Dy$_2$Pd$_2$In (#127) was studied in DFT (r2SCAN), where its superconducting critical temperature T$_c$ at μ* = 0.10 without 4f magnetic moments equals 0.33 K and its superconducting critical temperature T$_c$ at μ* = 0.16 without 4f magnetic moments equals 0.00 K.